Computed values

At the r2SCAN+rVV10 level, BaLiSb (space group Pnma, orthorhombic) shows a unit cell volume (12 atoms) of 366.0 Å³.
At the r2SCAN+U level, CrF6Hf (space group I4/mmm, tetragonal) shows a volume of the unit cell (16 atoms) of 276.6 Å³ and a volume per atom of 17.29 Å³.
According to r2SCAN+U, O4PtW (space group P-1, triclinic) has a volume of the conventional unit cell of 154.3 Å³ and a number of atoms in the cell of 12.
At the PBEsol level, Al4N3P (space group Cm) shows a volume of the conventional unit cell of 201.5 Å³, a number of atoms in the cell of 16 and a volume per atom of 12.59 Å³.
At the r²SCAN level, Ca4InZn (space group P4/mmm, tetragonal) shows a cell volume V (Z = 1) of 190.8 Å³.
At the PBEsol level, CaRhSi (space group P4/nmm, tetragonal) shows a volume of the conventional unit cell (6 atoms) of 114.8 Å³.
According to MEAM (force field), Ni4Pt3 (space group Immm, orthorhombic) has a unit cell volume (14 atoms) of 177.8 Å³.
According to r²SCAN, AlFe3HfSc (space group P63mc, hexagonal) has a unit cell volume (12 atoms) of 180.0 Å³ and a volume per atom of 15.00 Å³.
According to r²SCAN, Fe2OS2Sr (space group Pmmn, orthorhombic) has a volume of the unit cell of 224.5 Å³, a number of atoms in the cell of 12 and a volume per atom of 18.71 Å³.
At the PBEsol level, IrLa4S2Se (space group P2/m, monoclinic) shows a cell volume of 206.0 Å³ and a number of formula units Z of 1.
At the PET-OMat-S (machine-learned potential) level, 1T-PdSe2 (space group P-3m1) shows a unit-cell volume (Z = 1) of 62.20 Å³.
At the r2SCAN+rVV10 level, BaMn2P2 (space group I4/mmm) shows a unit cell volume of 209.2 Å³ and a number of formula units Z of 2.